| Formula | Symmetry | Case | Functional | Remark | Result |
|---|---|---|---|---|---|
| Pd15Zn4Sb | P4/mmm | - | r²SCAN | - | plasma frequency 3.80 eV; rms Fermi velocity 3.01 ×10⁵ m/s; resistivity times mean free path 13.1 ×10⁻¹⁶ Ω m²; lowest plasma frequency 3.32 eV; highest plasma frequency 4.02 eV; resistivity times mean free path along best axis 11.8 ×10⁻¹⁶ Ω m² |
| Na₃Pb₂NbSe₆ | C2/m | - | r2SCAN+rVV10 | - | field gradient Vzz (Pb) 2.20 ×10²¹ V/m²; field gradient's asymmetry (Pb) 0.35; field gradient Vzz (Nb) -1.77 ×10²¹ V/m²; field gradient's asymmetry (Nb) 0.04; quadrupole coupling size (Nb) 13.7 MHz; highest NQR line (Nb) 2.28 MHz |
| Cd3STe2 | P3m1 | (11-20) surface, 11.1 Å film | WC | doubtful: it includes the strain energy of another functional's geometry | surface energy 0.28 J/m2 |
| cubic Sc₂O₃ | - | interstitial Mo | r2SCAN with HSE06 band edges | further charges may be stable | unpaired electrons (charge +6) 0.00; unpaired electrons (charge +5) 1; unpaired electrons (charge +4) 2; unpaired electrons (charge +3) 3; unpaired electrons (charge +1) 1; unpaired electrons (charge 0) 0.00 |
| Sr₂YCo₂GaO₇ | Ima2 | - | r2SCAN+U | - | elastic constant (C11) 192 GPa; elastic constant (C12) 70.0 GPa; elastic constant (C13) 66.7 GPa; elastic constant (C22) 196 GPa; elastic constant (C23) 64.2 GPa; elastic constant (C33) 221 GPa |
| MgV₂S₆ | C2/m | - | r²SCAN | - | energy of formation -0.87 eV/atom |
| Ca2AuO2I | R-3m | +1.5% biaxial strain in the (10-10) plane | WC | - | calculated band gap 2.05 eV |
| Ba₃Rh(CN)₃(101̄0) slab | P6₃/m | - | r²SCAN | - | surface energy 0.48 J/m2 |